Computed values

Compound; Space group; Theory; Result
CaGa2I6; P42/m, No. 84; r²SCAN+rVV10; "unit cell volume 768.6 Å³; number of formula units Z 2"
ZrW6; Fmmm, No. 69; r2SCAN meta-GGA; "unit cell volume 465.6 Å³; number of atoms in the cell 28"